1. Na$_{8}$SnSi$_{6}$O$_{18}$ (No. 166), hole-type charge carriers: HSE06 with spin–orbit coupling (remark: The holes are so heavy that they may hop rather than move in bands, which the calculation assumes) Seebeck coefficient at 300 K and a carrier concentration of 1e+18 cm⁻³ 795 μV K⁻¹, Seebeck coefficient at 300 K and a carrier concentration of 1e+19 cm⁻³ 596 μV K⁻¹, Seebeck coefficient at 300 K and a carrier concentration of 1e+20 cm⁻³ 399 μV K⁻¹, Seebeck coefficient at 300 K and a carrier concentration of 1e+21 cm⁻³ 204 μV K⁻¹
2. Cs$_{2}$Zn$_{3}$S$_{4}$ (No. 72), mobile electrons: HSE06 with spin–orbit coupling Seebeck coefficient at 300 K and a carrier concentration of 1e+18 cm⁻³ -340 μV K⁻¹, Seebeck coefficient at 300 K and a carrier concentration of 1e+19 cm⁻³ -169 μV K⁻¹
3. BiCuSe$_{2}$ (No. 62), hole-type charge carriers: r²SCAN with spin–orbit coupling (remark: The undoped crystal's own electrons and holes change the coefficient by 10 μV/K or more up to 10¹⁹ per cm³ at 600 K and up to 10²⁰ at 900 K, and the second set's often at heavier doping and lower temperature too. Those values, of which some even have their sign reversed, hang on the gap, and on giving electrons and holes the same relaxation time. r2SCAN usually makes a gap too narrow) Seebeck coefficient at 300 K and a carrier concentration of 1e+18 cm⁻³ 596 μV K⁻¹, Seebeck coefficient at 300 K and a carrier concentration of 1e+19 cm⁻³ 408 μV K⁻¹, Seebeck coefficient at 300 K and a carrier concentration of 1e+20 cm⁻³ 218 μV K⁻¹, Seebeck coefficient at 300 K and a carrier concentration of 1e+21 cm⁻³ 75 μV K⁻¹
4. HgCd$_{2}$O$_{3}$ (No. 44), mobile electrons: HSE06 with spin–orbit coupling Seebeck coefficient at 300 K and a carrier concentration of 1e+19 cm⁻³ -56 μV K⁻¹, Seebeck coefficient at 300 K and a carrier concentration of 1e+20 cm⁻³ -24 μV K⁻¹
5. Pt3Bi2Se2 (I213), electrons: r²SCAN with spin–orbit coupling (remark: The undoped crystal's own electrons and holes change the coefficient by 10 μV/K or more up to 10²¹ per cm³ at 300 K, up to 10²¹ at 600 K and up to 10²¹ at 900 K, and the second set's often at heavier doping and lower temperature too. Those values hang on the overlap, and on giving electrons and holes the same relaxation time. r2SCAN can close a real gap. HSE06 gives these bands no gap) Seebeck coefficient at 300 K and a carrier concentration of 1e+18 cm⁻³ -7 μV K⁻¹, Seebeck coefficient at 300 K and a carrier concentration of 1e+19 cm⁻³ -7 μV K⁻¹, Seebeck coefficient at 300 K and a carrier concentration of 1e+20 cm⁻³ -7 μV K⁻¹, Seebeck coefficient at 300 K and a carrier concentration of 1e+21 cm⁻³ -3 μV K⁻¹
6. CdV$_{2}$O$_{6}$ (No. 12), mobile electrons: r²SCAN with spin–orbit coupling Seebeck coefficient at 300 K and a carrier concentration of 1e+18 cm⁻³ -741 μV K⁻¹, Seebeck coefficient at 300 K and a carrier concentration of 1e+19 cm⁻³ -543 μV K⁻¹, Seebeck coefficient at 300 K and a carrier concentration of 1e+20 cm⁻³ -345 μV K⁻¹, Seebeck coefficient at 300 K and a carrier concentration of 1e+21 cm⁻³ -152 μV K⁻¹
7. Ba$_{2}$SiS$_{4}$ (No. 62), hole-type charge carriers: r²SCAN with spin–orbit coupling Seebeck coefficient at 300 K and a carrier concentration of 1e+18 cm⁻³ 676 μV K⁻¹, Seebeck coefficient at 300 K and a carrier concentration of 1e+19 cm⁻³ 478 μV K⁻¹, Seebeck coefficient at 300 K and a carrier concentration of 1e+20 cm⁻³ 282 μV K⁻¹, Seebeck coefficient at 300 K and a carrier concentration of 1e+21 cm⁻³ 103 μV K⁻¹
8. BaSi(PO$_{4}$)$_{2}$ (No. 12), mobile electrons: r²SCAN with spin–orbit coupling Seebeck coefficient at 300 K and a carrier concentration of 1e+18 cm⁻³ -412 μV K⁻¹, Seebeck coefficient at 300 K and a carrier concentration of 1e+19 cm⁻³ -221 μV K⁻¹, Seebeck coefficient at 300 K and a carrier concentration of 1e+20 cm⁻³ -73 μV K⁻¹
9. Lu2Zr2O7 (C2/m), holes: r²SCAN with spin–orbit coupling Seebeck coefficient at 300 K and a carrier concentration of 1e+18 cm⁻³ 686 μV K⁻¹, Seebeck coefficient at 300 K and a carrier concentration of 1e+19 cm⁻³ 488 μV K⁻¹, Seebeck coefficient at 300 K and a carrier concentration of 1e+20 cm⁻³ 296 μV K⁻¹, Seebeck coefficient at 300 K and a carrier concentration of 1e+21 cm⁻³ 135 μV K⁻¹